Calculated properties

NiO8P2SrZn (space group P-1) was studied in r2SCAN+U and HSE06, where its highest polar longitudinal frequency equals 1182 cm-1.
Within r²SCAN, Cu2ZnSnS4 (space group I-42m) is found to have a highest polar longitudinal frequency of 356 cm-1.
monoclinic germanium monophosphide was studied in r2SCAN and r2SCAN+rVV10, where its highest polar longitudinal frequency equals 384 cm-1.
AgNb(PO4)2 (space group C2/m) was studied in r²SCAN, where its highest polar longitudinal frequency equals 1272 cm-1.
Within r²SCAN, Ba3MgO8Si2 (space group P-3) is found to have a highest polar longitudinal frequency of 1044 cm-1.
Within r²SCAN, LiNb3O8 (space group C2/c) is found to have a highest polar longitudinal frequency of 897 cm-1.
Within r²SCAN, Ag3VS4 (space group Pmn21) is found to have a highest polar longitudinal frequency of 485 cm-1.
CdClO3V (space group Pnma) was studied in r²SCAN, where its highest polar longitudinal frequency equals 1055 cm-1.
Within r²SCAN, lanthanum oxide bromide (space group P4/nmm) is found to have a highest polar longitudinal frequency of 528 cm-1.
Within r²SCAN, Ca10O24P6Se (space group P-3) is found to have a highest polar longitudinal frequency of 1140 cm-1.
Within r²SCAN, Mg2Si2As3P (space group C2) is found to have a highest polar longitudinal frequency of 475 cm-1.
YPSe3S (space group P-1) was studied in r2SCAN and r2SCAN+rVV10, where its highest polar longitudinal frequency equals 533 cm-1.